First-principles data

[DFT-r2SCAN] Sc3Sn2 (P4/mbm): states at Fermi level with spin-orbit coupling = 0.95 per eV per atom
[DFT-r2SCAN] Cr2As3 (C2/m): bulk modulus = 85 GPa